DFT results

TiMgLa$_{2}$O$_{6}$ (No. 14) was studied in r2SCAN+U, where its conventional cell volume (20 atoms) equals 244.6 Å³.
Within r2SCAN+rVV10, C$_{13}$H$_{12}$CuN$_{2}$O$_{8}$ (No. 2) is found to have a conventional cell volume of 676.1 Å³ and a number of atoms in the cell of 72.
Within r²SCAN, Mg$_{2}$Sr$_{2}$SiGe (No. 51) is found to have a conventional cell volume of 312.0 Å³ and a number of atoms in the cell of 12.
Within r2SCAN+rVV10, Pb$_{2}$GaSb (No. 122) is found to have a conventional cell volume of 557.6 Å³, a number of atoms in the cell of 16 and a volume per atom of 34.85 Å³.
TiVS4 (P-3m1) was studied in PBE+D3(BJ), where its conventional cell volume (6 atoms) equals 101.7 Å³ and its volume per atom equals 16.95 Å³.
Within MACE-MPA-0 (machine-learned potential), La2TiInO6 (P4/mmm) is found to have a conventional cell volume (10 atoms) of 134.0 Å³ and a volume per atom of 13.40 Å³.
Within GGA-PBE, Pb$_{5}$SnGe$_{6}$Si$_{8}$ (No. 6) is found to have a conventional cell volume of 546.9 Å³ and a number of atoms in the cell of 20.
GaInPSb (No. 6) was studied in GGA-PBE, where its conventional cell volume equals 225.2 Å³, its number of formula units Z equals 2 and its volume per atom equals 28.16 Å³.
Within GGA-PBEsol, AlPdSb (No. 216) is found to have a conventional cell volume (12 atoms) of 237.0 Å³ and a volume per atom of 19.75 Å³.
ZnMnNiY (No. 160) was studied in r²SCAN, where its conventional cell volume (hexagonal axes) equals 215.6 Å³ and its number of atoms in the cell equals 12.
AlTa$_{2}$C (No. 8) was studied in HSE03, where its conventional cell volume (Z = 2) equals 114.0 Å³.
C$_{14}$H$_{6}$Cl$_{2}$CuN$_{2}$O$_{8}$ (No. 2) was studied in r2SCAN+rVV10, where its conventional cell volume equals 791.3 Å³ and its number of formula units Z equals 2.
Within GGA-PBEsol, InPd$_{3}$Mg (No. 107) is found to have a conventional cell volume (Z = 2) of 159.5 Å³.
Sb2AlAs3 (P-3m1) was studied in GGA-PBEsol, where its conventional cell volume equals 131.8 Å³ and its number of formula units Z equals 1.
zinc-blende ZnS (No. 216) was studied in LDA, where its conventional cell volume (Z = 4) equals 148.8 Å³ and its volume per atom equals 18.60 Å³.
HfZrMoRh (F-43m) was studied in r2SCAN+rVV10, where its conventional cell volume equals 279.5 Å³, its number of formula units Z equals 4 and its volume per atom equals 17.47 Å³.
Within GGA-PBEsol, Ta3CoNi2Si3 (P3m1) is found to have a conventional cell volume of 134.4 Å³ and a number of formula units Z of 1.
Within MACE-MPA-0 (machine-learned potential), Mn$_{4}$Pr$_{2}$Si$_{3}$Ge (No. 38) is found to have a conventional cell volume (20 atoms) of 345.9 Å³.
LiAg3Br4 (C2/m) was studied in GGA-PBE, where its conventional cell volume (16 atoms) equals 387.4 Å³ and its volume per atom equals 24.21 Å³.
KF (Fm-3m) was studied in PBE+D3(BJ), where its conventional cell volume equals 153.4 Å³ and its number of formula units Z equals 4.
InRuCa$_{3}$P$_{4}$ (No. 18) was studied in r²SCAN, where its conventional cell volume (Z = 4) equals 817.2 Å³ and its volume per atom equals 22.70 Å³.
Within r²SCAN, Mo$_{3}$Cr$_{3}$Ni$_{4}$Mg$_{2}$O$_{24}$ (No. 38) is found to have a conventional cell volume (72 atoms) of 871.2 Å³.
GaIn3As2PSb (Cm) was studied in r²SCAN, where its conventional cell volume equals 445.3 Å³ and its number of atoms in the cell equals 16.
A15 Nb3Al (Pm-3n) was studied in GGA-PBEsol, where its conventional cell volume (Z = 2) equals 135.8 Å³ and its volume per atom equals 16.98 Å³.
Within AM05, Nb (No. 229) is found to have a conventional cell volume of 35.07 Å³, a number of atoms in the cell of 2 and a volume per atom of 17.53 Å³.
ZnRhSi2 (Pmmn) was studied in HSE, where its conventional cell volume (Z = 2) equals 116.0 Å³.
CdMg3TeSSe2 (Amm2) was studied in SevenNet-0 (machine-learned potential), where its conventional cell volume equals 450.5 Å³, its number of formula units Z equals 2 and its volume per atom equals 28.16 Å³.
Within OFR2, Co$_{2}$FeMn (No. 123) is found to have a conventional cell volume of 45.00 Å³ and a number of atoms in the cell of 4.
Within GFN1-xTB (tight binding), SnGe$_{2}$ (No. 164) is found to have a conventional cell volume of 162.1 Å³, a number of formula units Z of 2 and a volume per atom of 27.02 Å³.
Cu$_{2}$In$_{2}$Co (No. 69) was studied in GGA-PBEsol, where its conventional cell volume (20 atoms) equals 315.6 Å³.
Within LDA, Ti3Mo3Co7 (R3m) is found to have a conventional cell volume (hexagonal axes, 39 atoms) of 468.1 Å³.
Within HSE, NiBa$_{2}$N$_{2}$ (No. 139) is found to have a conventional cell volume of 215.0 Å³, a number of atoms in the cell of 10 and a volume per atom of 21.50 Å³.